Simulation summary

manganese molybdenum oxide MnMo2O8 [P-1, No. 2], at 300 K by r2SCAN+U+rVV10 -> a-axis κph within one 100 nm crystallite 5.6 W m⁻¹ K⁻¹, lattice thermal conductivity along the b axis within a single 100 nm grain 9.2 W m⁻¹ K⁻¹, lattice thermal conductivity along the c axis within a single 100 nm grain 2.9 W m⁻¹ K⁻¹
CdI2-type silicon disulfide, at 600 K by r2SCAN+rVV10 -> a-axis κph within one 100 nm crystallite 13 W m⁻¹ K⁻¹, lattice thermal conductivity along the b axis within a single 100 nm grain 13 W m⁻¹ K⁻¹, lattice thermal conductivity along the c axis within a single 100 nm grain 0.81 W m⁻¹ K⁻¹
CuIn3Sb2Te2 [P-4m2], at 600 K by r2SCAN+rVV10 -> a-axis κph within one 100 nm crystallite 2.0 W m⁻¹ K⁻¹, lattice thermal conductivity along the b axis within a single 100 nm grain 2.0 W m⁻¹ K⁻¹, lattice thermal conductivity along the c axis within a single 100 nm grain 1.4 W m⁻¹ K⁻¹
niobium iridium indium antimonide Nb2Ir2InSb [I-42d, No. 122], at 600 K by r2SCAN -> a-axis κph within one 100 nm crystallite 5.0 W m⁻¹ K⁻¹, lattice thermal conductivity along the b axis within a single 100 nm grain 5.0 W m⁻¹ K⁻¹, lattice thermal conductivity along the c axis within a single 100 nm grain 4.7 W m⁻¹ K⁻¹
ordered SrSe0.25S0.75 [C2/m, No. 12], at 600 K by r2SCAN+rVV10 -> a-axis κph within one 100 nm crystallite 2.5 W m⁻¹ K⁻¹, lattice thermal conductivity along the b axis within a single 100 nm grain 2.8 W m⁻¹ K⁻¹, lattice thermal conductivity along the c axis within a single 100 nm grain 2.5 W m⁻¹ K⁻¹
yttrium magnesium copper phosphide YMgCuP2 [P3m1, No. 156], at 300 K by r2SCAN -> a-axis κph within one 100 nm crystallite 2.2 W m⁻¹ K⁻¹, lattice thermal conductivity along the b axis within a single 100 nm grain 2.2 W m⁻¹ K⁻¹, lattice thermal conductivity along the c axis within a single 100 nm grain 1.1 W m⁻¹ K⁻¹
olivine-type LiInSiO4, at 300 K by r2SCAN -> a-axis κph within one 100 nm crystallite 2.5 W m⁻¹ K⁻¹, lattice thermal conductivity along the b axis within a single 100 nm grain 3.3 W m⁻¹ K⁻¹, lattice thermal conductivity along the c axis within a single 100 nm grain 3.0 W m⁻¹ K⁻¹
SnRuSbO6 [P42nm, No. 102], at 300 K by r2SCAN -> a-axis κph within one 100 nm crystallite 15 W m⁻¹ K⁻¹, lattice thermal conductivity along the b axis within a single 100 nm grain 15 W m⁻¹ K⁻¹, lattice thermal conductivity along the c axis within a single 100 nm grain 18 W m⁻¹ K⁻¹